crystal	space group	functional	result
irarsite (IrAsS)	P213	r2SCAN+D3(BJ)	unit cell volume 193.6 Å³; number of formula units Z 4
Nb3Rh	Pm-3n	PET-OMAD-S (machine-learned potential)	unit cell volume 133.4 Å³; number of formula units Z 2
AgCuAl2	P-6m2	AM05	unit cell volume (Z = 1) 58.78 Å³; volume per atom 14.69 Å³
Cu2Sc5Te8	R-3m	rev-vdW-DF2	unit cell volume (hexagonal axes, 45 atoms) 1211 Å³; volume per atom 26.91 Å³